{"compound": "aluminum nitride (000-1) contacted by PtIn2", "method": "r²SCAN with HSE06 band edges", "remark": "this method failed its lab check", "electron barrier [eV]": 3.19, "hole barrier [eV]": 2.42}
{"compound": "YInSe3", "space_group": "P2_1/m, #11", "method": "PET-OMAD-S (machine-learned potential)", "formation energy [eV/atom]": -1.16}
{"compound": "interfacial Bi_Ge or Bi_Si defect in the Si0.5Ge0.5/Si(001) heterostructure", "system": "1.69×10¹⁴ per cm²", "method": "HSE06", "remark": "the alloy is an ordered stand-in", "energy relative to the main interface site (in place of Si, in the interior of Si) [eV]": 0.01, "energy relative to the main interface site (in place of Si, in the third atomic layer of Si) [eV]": 0.00, "energy relative to the main interface site (in place of Ge, in the second atomic layer of Si0.5Ge0.5) [eV]": 0.00, "energy relative to the main interface site (in place of Ge, in the interior of Si0.5Ge0.5) [eV]": 0.04}
{"compound": "Ba2SnSbTe5", "space_group": "Cmc2_1, #36", "method": "r²SCAN+rVV10", "mean Bader basin volume (Ba) [Å³]": 29.0, "mean Bader basin volume (Sn) [Å³]": 25.6, "mean Bader basin volume (Sb) [Å³]": 27.6, "mean Bader basin volume (Te) [Å³]": 43.9}
{"compound": "Sr2Pd7ZnP3", "space_group": "I-4m2, #119", "method": "r2SCAN", "interband ε2 (3 eV)": 9.4, "interband ε2 (5 eV)": 5.2}
{"compound": "C12H11Cl3CoN6", "space_group": "P-1, #2", "system": "at 1 GPa", "method": "rVV10", "magnetic moment [μB/atom]": 0.09}
{"compound": "Ag2Ni3Mn3FePd(PO4)6", "space_group": "C2", "method": "r²SCAN+U", "magnetic moment [μB/atom]": 0.00}
{"compound": "Na2TiSb2Se6", "space_group": "C2/m, #12", "method": "r²SCAN+rVV10 shifted to the HSE06 gap", "theoretical onset above band gap [eV]": 0.06, "onset of direct absorption at 10 per μm [eV]": 1.02, "efficiency of an ideal solar cell 0.5 μm thick by direct absorption [%]": 27.7}
{"compound": "C12H12Cl4N2O2Pu", "space_group": "P-1, #2", "method": "r²SCAN+rVV10", "elastic constant (C45) [GPa]": 2.0, "elastic constant (C46) [GPa]": -1.5, "elastic constant (C56) [GPa]": -7.3}
{"compound": "Ga0.117Al0.883N", "space_group": "P6_3mc, #186", "system": "statistically disordered mixed crystal", "method": "r2SCAN", "formation energy [eV/atom]": -1.51}
{"compound": "LaCr4Al8", "space_group": "I4/mmm", "method": "r2SCAN", "field gradient Vzz (La) [×10²¹ V/m²]": 8.12, "field gradient's asymmetry (La)": 0.00, "quadrupole coupling size (La) [MHz]": 40.5, "highest NQR line (La) [MHz]": 8.67, "field gradient Vzz (Cr) [×10²¹ V/m²]": -3.03, "field gradient's asymmetry (Cr)": 0.61}
{"compound": "Ti12Al3Ge", "space_group": "Pmmm, #47", "method": "r2SCAN", "nearest neighbours (Ti–Ti) [Å]": 2.52, "nearest neighbours (Ti–Ge) [Å]": 2.82, "nearest neighbours (Ti–Al) [Å]": 2.83}
{"compound": "Sb2TeSe3", "space_group": "P21/m", "system": "elements: metals", "method": "r²SCAN+rVV10", "energy of the cheapest swap of two unlike atoms [eV]": 0.80}
{"compound": "ordered BiSb0.5As1.5", "space_group": "Pmmn, #59", "method": "r²SCAN+rVV10", "reflectance (450 nm) [%]": 90, "reflectance (550 nm) [%]": 90, "reflectance (633 nm) [%]": 89, "reflectance (650 nm) [%]": 89}
{"compound": "CaLaCo2Al4(001) surface", "space_group": "P2_1/m, #11", "method": "RPBE", "adsorption energy of whole N2 in RPBE [eV]": -0.70}
{"compound": "zinc-blende indium phosphide", "system": "Sn-on-P substitution (Sn_P)", "method": "DD-RSH-CAM", "remark": "further charges may be stable", "zero phonon line (hole capture at charge -1) [eV]": 0.77, "relaxation energy (hole capture at charge -1) [eV]": 0.23, "mean phonon energy (hole capture at charge -1) [meV]": 23, "lower bound on the Huang Rhys factor (hole capture at charge -1)": 9.9, "classical barrier to nonradiative capture (hole capture at charge -1) [eV]": 0.32, "emission peak if radiative (hole capture at charge -1) [eV]": 0.54}
{"compound": "GdCr2Si2", "space_group": "I4/mmm, #139", "method": "r2SCAN", "absorption of a small sphere in water (400 to 700 nm) [μm²/μm³]": 12, "absorption of a small sphere in water (700 to 1350 nm) [μm²/μm³]": 5.1}
{"compound": "hafnium diantimonide (HfSb2)", "space_group": "I4/mcm, #140", "method": "r²SCAN+SOC", "remark": "doubtful: it includes the strain energy of another functional's geometry", "formation energy [eV/atom]": -0.45}
{"compound": "ordered In0.5Ga0.5O", "space_group": "R-3m, #166", "method": "Boltzmann equation in r²SCAN", "share of the lattice thermal conductivity that is tunnelling between modes at 300 K by the Boltzmann equation in r2SCAN [%]": 0.84, "mean width of the phonons, as a share of their frequency, at 300 K by the Boltzmann equation in r2SCAN [%]": 1.75}
{"compound": "RaCoO3", "space_group": "C2/m", "method": "r2SCAN", "formation energy [eV/atom]": -1.91}
{"compound": "ordered Sr0.5Ca0.5CO3", "space_group": "Pmc2_1, #26", "system": "O monovacancy (V_O), site 2b at 0.5 0.15 0.88", "method": "r²SCAN with HSE06 band edges", "zero phonon line (electron capture at charge +1) [eV]": 4.10, "relaxation energy (electron capture at charge +1) [eV]": 1.80, "mean phonon energy (electron capture at charge +1) [meV]": 101, "lower bound on the Huang Rhys factor (electron capture at charge +1)": 17.8, "classical barrier to nonradiative capture (electron capture at charge +1) [eV]": 0.74, "emission peak if radiative (electron capture at charge +1) [eV]": 2.31}
{"compound": "BiGa3(BO3)4", "space_group": "R32, #155", "system": "valence-band holes", "method": "r²SCAN + SOC", "Seebeck coefficient at 600 K (doping 1e+18 per cm³) [μV/K]": 719, "Seebeck coefficient at 600 K (doping 1e+19 per cm³) [μV/K]": 520, "Seebeck coefficient at 600 K (doping 1e+20 per cm³) [μV/K]": 323, "Seebeck coefficient at 600 K (doping 1e+21 per cm³) [μV/K]": 133}
{"compound": "amorphous Ge0.87Si0.13O2", "method": "r²SCAN+rVV10", "remark": "a learned potential made the glass; this method failed its lab check; its conductivities tend to be low", "Allen-Feldman thermal conductivity (100 K) [W/(m K)]": 0.365, "Allen-Feldman thermal conductivity (150 K) [W/(m K)]": 0.454, "Allen-Feldman thermal conductivity (200 K) [W/(m K)]": 0.506, "Allen-Feldman thermal conductivity (250 K) [W/(m K)]": 0.540, "Allen-Feldman thermal conductivity (400 K) [W/(m K)]": 0.599, "Allen-Feldman thermal conductivity (500 K) [W/(m K)]": 0.620}
{"compound": "Ca2Zn2AsS2Cl", "space_group": "Imm2", "method": "HSE06", "theoretical smallest direct gap [eV]": 1.503}
{"compound": "LaOs2Si2", "space_group": "I4/mmm, #139", "method": "PBEsol + SOC", "superconducting temperature at other mu star (0.10) [K]": 0.00, "superconducting temperature at other mu star (0.16) [K]": 0.00}
{"compound": "Rb2AuH5", "space_group": "I4mm", "system": "on the lattice of Cs2AuH5", "method": "PBEsol", "lowest optical phonon at the zone centre (negative if imaginary) [cm⁻¹]": 47.40, "mean electronic relative permittivity": 3.036, "long-wavelength refractive index (mean over directions)": 1.742, "birefringence (extraordinary less ordinary index)": 0.202}
{"compound": "CoPdS2", "space_group": "C2, #5", "system": "double counting: fixed, bands: pbesol, kelvin: 600", "method": "PBEsol+DMFT at 600 K with a fixed double counting", "magnetic ions' share of the states at the poorer edge of the gap by DMFT, taken as 0 if there is no gap or a wide band sets it [%]": 0.00}
{"compound": "AgTi4", "space_group": "I4/mmm, #139", "system": "+4.5% shear strain between [100] and [001]", "method": "HSE06", "theoretical band gap [eV]": 0.00}
{"compound": "AcMn2O6", "space_group": "P-31m", "method": "r²SCAN+U", "magnetic moment [μB/atom]": 0.56}
{"compound": "Y2Co2NiB6", "space_group": "Cmmm, #65", "method": "r2SCAN", "reflectance (450 nm) [%]": 50, "reflectance (550 nm) [%]": 54, "reflectance (633 nm) [%]": 58, "reflectance (650 nm) [%]": 58}
{"compound": "indium (In)", "space_group": "P4_132, #213", "method": "r2SCAN", "interband ε2 (3 eV)": 4.6, "interband ε2 (5 eV)": 1.0}
{"compound": "hexagonal gallium telluride(0001) surface", "space_group": "P6_3/mmc, #194", "method": "HSE06, as a correction to r²SCAN+rVV10", "surface ionisation energy by HSE06 [eV]": 4.59, "surface electron affinity by HSE06 [eV]": 4.02, "expt.": "GaTe (C2/m): surface ionisation energy 4.95 eV"}